First-principles data

Zr5C3N2 in R-3m, (10-110) surface, ending in Zr5C3N2 over Zr5C3N2 by r²SCAN => surface energy 1.63 J/m²
Co1 Ir2 Nb1 in Amm2 by HSE => volume 13.8 Å³ per atom
As1 Au1 Sn2 in R-3m by HSE => theoretical band gap with spin-orbit coupling 0.00 eV
Cu1 O11 P4 in P-1 by r2SCAN+U => theoretical least direct gap 2.99 eV
NaLi2BiCl6 in R3 by AM05 => hole mass (harmonic mean over directions) 2.407 m_e
K2MgH4(001)/SrZnF4(001) interface by r2SCAN+rVV10 with HSE06 band edges => valence offset (film less substrate) 4.73 eV, conduction offset (film less substrate) 1.67 eV
N3 S3 Sc2 Zr4 in C2/c by r²SCAN => states at the Fermi level per eV per atom of its element (Sc 3d) 0.55, states at the Fermi level per eV per atom of its element (Zr 4d) 0.70, states at the Fermi level per eV per atom of its element (N 2p) 0.059, states at the Fermi level per eV per atom of its element (S 3p) 0.050
Be1 Se1 in P-3m1 by r2SCAN+rVV10 and r2SCAN => hole Frohlich coupling 0.557, hole polaron binding 39 meV, hole polaron mass 1.1 m_e, mean longitudinal polar phonon 69 meV